Calculations on diamond-cubic Ge (Fd-3m) with r2SCAN0 (remark: the same as without the splitting, since it has no polar mode) yield a frequency of the highest optical mode at Γ with LO–TO splitting of 312 cm^-1. As measured, it has a zone-centre LO phonon of 9.12 THz (diamond).
Calculations on orthorhombic YFeO3 with PBE+U yield a frequency of the highest optical mode at Γ with LO–TO splitting of 608 cm^-1.
Calculations on magnetite (Fe3O4) (Fd-3m) with revPBE+D3 (remark: D3 may have made this false; the same as without the splitting, since it is a metal in revPBE+D3) yield a frequency of the highest optical mode at Γ with LO–TO splitting of 619 cm^-1.
With DFT (PBE), we obtain for 3C-SiC (F-43m) a frequency of the highest optical mode at Γ with LO–TO splitting of 944 cm^-1 and a longitudinal optical phonon frequency at the Γ point of 944 cm^-1. Measurements on it find a zone-centre LO phonon of 974 cm⁻¹ (3C (zincblende), inelastic X-ray scattering).